{"formula": "langasite-type calcium niobium gallium silicate(10-10) slab", "xc": "r2SCAN", "adsorption energy for NH3 bound to a cationic metal or metalloid centre [eV]": -1.11}